Simulation summary

a-Hf16.67O66.67Si16.67, tungsten incorporated on the hafnium site, site-averaged
functional: r²SCAN
remark: the same calculation in HSE06 failed its lab check; a learned potential made the glass
E(+/2+) - E_VBM: 2.04 eV
E(0/+) - E_VBM: 2.95 eV
E(-/0) - E_VBM: 3.85 eV

tetragonal MgSn3Sr [I-4m2, No. 119]
functional: LDA
volume: 27.9 Å^3/atom

cubic Ga4O11V2 [P213, No. 198]
functional: r²SCAN
high-frequency dielectric constant: 3.26
lowest zone-center optical phonon frequency: 26 cm^-1
highest zone-centre vibrational frequency including the LO shift: 1088 cm^-1

tetragonal AtFSr [P4/nmm, No. 129]
functional: r²SCAN+rVV10
electron band mass: 0.26 m₀

tetragonal NbPd2V [P4/mmm, No. 123]
functional: r²SCAN
worst-axis resistivity scaling figure of merit ρ0 × λ: 8.91 ×10⁻¹⁶ Ω m²

Si0.9Al0.1O1.95/SiGe3 interface
functional: r²SCAN with hybrid band edges
remark: a learned potential made the glass; this method failed its lab check
electron injection barrier: 4.417 eV
hole injection barrier: 4.084 eV

InGa3As4 [Pmm2], +0.5% biaxial strain in the (010) plane
functional: HISS
frequency of the lowest Γ-point optical mode (negative values denote imaginary frequencies): 66.06 cm^-1

trigonal F6GaLiYb [P-31c, No. 163]
functional: r²SCAN
ħω_p: 1.01 eV
rms band velocity at the Fermi level: 1.28 ×10⁵ m/s
ρ0λ product: 180 ×10⁻¹⁶ Ω m²
smallest intraband plasma frequency: 1.00 eV
max. plasma freq.: 1.02 eV
resistivity–mean free path product along the best axis: 173 ×10⁻¹⁶ Ω m²

monoclinic Ba2CeNaS4 [P2/m, No. 10]
functional: HSE06
calculated minimum vertical gap between the valence and conduction bands: 2.42 eV

knebelite (FeMnO4Si), neutral oxygen vacancy, O-rich growth conditions
functional: r²SCAN+U
E_form: 5.79 eV

tetragonal Ir2PdTa [P4/mmm, No. 123]
functional: r²SCAN
N(EF) including spin-orbit coupling: 0.68 per eV per atom

delta-Pd2Al3 [P-3m1], Al migration by the interstitial mechanism, path: the easiest
functional: r²SCAN on a learned potential's paths
migration energy: 0.58 eV

MnV2Se4S2 [R3m]
functional: r²SCAN+rVV10
manganese electric field gradient (Vzz): 0.90 ×10²¹ V/m²
asymmetry parameter of the electric field gradient at Mn: 0.00
unsigned quadrupole coupling constant (QCC) of Mn: 7.15 MHz
highest NQR transition frequency for Mn: 2.14 MHz

SrCa2N2 [P-3m1]
functional: r²SCAN
shear modulus: 32.3 GPa
elastic modulus: 84.0 GPa
Poisson's ratio: 0.30
crystal density: 3.52 g/cm3
bulk modulus under hydrostatic loading: 67.9 GPa
AU: 3.3

trigonal I2MgTe2Zr [P-3m1, No. 164], gap: HSE06, wavelength: 193, period: 100, width: 30, height: 150
functional: Meep, on r²SCAN+D4 with the gap of HSE06
ER of the wire-grid polarizer (WGP) at 193 nm: 37.0 dB
wire grid polarizer transmission (193 nm): 25 %

orthorhombic AsCTi3 [Cmcm, No. 63]
functional: r²SCAN
Ti 3d projected DOS at the Fermi level (states/eV per Ti atom): 0.70
C 2p projected DOS at the Fermi level (states/eV per C atom): 0.053
As 4s projected DOS at the Fermi level (states/eV per As atom): 0.007
As 4p projected DOS at the Fermi level (states/eV per As atom): 0.050

tetragonal Fe19GaN5 [P4/m, No. 83]
functional: r²SCAN
magnetization M: 2.02 μB per atom

trigonal HfS6TiZr [P312, No. 149]
functional: rVV10
volume: 21.8 Å^3/atom

orthorhombic CFe2GaSc [Cmcm, No. 63]
functional: r²SCAN
volume: 13.1 Å^3/atom

In2NbO3 [P2]
functional: r²SCAN
magnetization M: 0.00 μB per atom

orthorhombic BaK4O9Si3 [Ama2, No. 40]
functional: r²SCAN
average QTAIM charge of K: 0.86 e
average QTAIM charge of Ba: 1.62 e
average QTAIM charge of Si: 3.31 e
average QTAIM charge of O: -1.66 e

monoclinic Li7N16Ta11(001) slab [P2/m, No. 10], slab: large
functional: BEEF-vdW, on RPBE's structures
BEEF-vdW hydrogen adsorption energy E_ads: 0.15 eV

hexagonal Li2Te [P63/mmc, No. 194]
functional: GGA-PBEsol
frequency of the lowest Γ-point optical mode (negative values denote imaginary frequencies): 57.64 cm^-1
average lattice thermal conductivity at 300 K: 4.620 W m-1 K-1
κL (⊥ c, 300 K): 4.120 W m-1 K-1
c-axis phonon thermal conductivity κph at T = 300 K: 5.621 W m-1 K-1
mean phonon thermal conductivity κph at 300 K, excluding phonon-isotope scattering: 4.728 W m-1 K-1

hexagonal Al3Pd2Y [P6/mmm, No. 191]
functional: r²SCAN
remark: without LO-TO splitting
top zone-centre optical mode: 457 cm^-1

tetragonal AlCu2SiY [I4mm, No. 107]
functional: r²SCAN
volume-normalized absorption cross section of a small nanosphere in water (400–700 nm): 18 μm²/μm³
volume-normalized absorption cross section of a small nanosphere in water (700–1350 nm): 7.5 μm²/μm³

tetragonal GeNdSc [I4/mmm, No. 139]
functional: r²SCAN
shear modulus: 48 GPa
elastic modulus: 118 GPa

orthorhombic Cd2HgTe3 [Cmc21, No. 36]
functional: r²SCAN
r2SCAN band gap without spin-orbit coupling: 0.70 eV

cubic CrNbRuTa [F-43m, No. 216]
functional: r²SCAN
CIELAB lightness L*: 84
CIE a*: 1
b* value: 4
C* (CIELAB color): 4

GdS2 [P21/c]
functional: r²SCAN
vibrational contribution to the free energy at 50 K: 35 meV per atom
vibrational contribution to the free energy at 100 K: 32 meV per atom
vibrational contribution to the free energy at 200 K: 15 meV per atom
vibrational contribution to the free energy at 298 K: -12 meV per atom
vibrational contribution to the free energy at 600 K: -139 meV per atom
vibrational contribution to the free energy at 1000 K: -365 meV per atom

Ta2FeRh [P4/mmm]
functional: r²SCAN + SOC
mL(Fe) with spins along the c direction: 0.064 μ_B
m_orb(Fe) for M ∥ a: 0.055 μ_B

Ru3Cu4 [R3m]
functional: GGA-PBEsol
E_form: 0.19 eV per atom

triclinic Mo6NbV3 [P-1, No. 2]
functional: r²SCAN
average QTAIM charge of Nb: 0.33 e
average QTAIM charge of V: 0.57 e
average QTAIM charge of Mo: -0.34 e